Computed values

Compound, Symmetry, Theory, Remark, Formation energy per atom [eV/atom]
C2CoSc, P4/nmm, DFT-r2SCAN, -, -0.35
Pb5S3Se2SnTe, Cm, DFT-PBEsol, -, -0.48
CuCd(SeO3)2, P21/c, DFT-r2SCAN, -, -0.96
Mn2Bi, P4/nmm, DFT-HSE06, not the ground state; doubtful, 0.00
CeIP, C2/m, r2SCAN+rVV10, -, -1.46
GeS2Se2W, P-3m1, DFT (LDA), -, -0.37
Hf3S5Te, P3m1, rev-vdW-DF2, -, -1.57
AgCu2PbSe4, I-42m, DFT-PBEsol, -, -0.15